Calculations on an ultrathin sheet of ordered SnS0.5Se1.5 with vdW-DF-cx yield a theoretical energy gap of 0.85 eV.
With HSE06, we obtain for UFrSbO6 (Imma) a theoretical energy gap of 3.30 eV.
With HSE06, we obtain for Pt8Ba2Ge (Amm2) a theoretical energy gap of 0.00 eV.
With PBEsol+SOC, we obtain for Al3AgTi2 (R-3m) a theoretical energy gap of 0.00 eV.
Calculations on PdPtFe2 (P4/mmm) ((001) in-plane biaxial strain of +2.4%) with LDA yield a theoretical energy gap of 0.00 eV.
Calculations on AsBi3Se2Te4 (Imm2) (on the lattice of InBi3Se2Te4) with r2SCAN yield a theoretical energy gap of 0.00 eV.
Calculations on Co2IrNb (P4/mmm) ((110) in-plane biaxial strain of -1.6%) with HSE06 yield a theoretical energy gap of 0.00 eV.
Calculations on YInO2 (R-3m) with HSE06 yield a theoretical energy gap of 0.00 eV.
Calculations on CuNCO (Cmcm) with rVV10 yield a theoretical energy gap of 1.64 eV.
With HSE06, we obtain for AgCo2Zr2 (Immm) (under biaxial strain of +1.5% in the (001) plane, other dimensions fixed) (remark: doubtful: it relaxed to a cell whose proportions differ from the given one's by over 8%) a theoretical energy gap of 0.00 eV.
Calculations on FeHoC2 (Amm2) with r2SCAN (remark: 4f levels left out) yield a theoretical energy gap of 0.00 eV.
With r2SCAN, we obtain for Y3Ge6N11 (P4bm) a theoretical energy gap of 3.24 eV.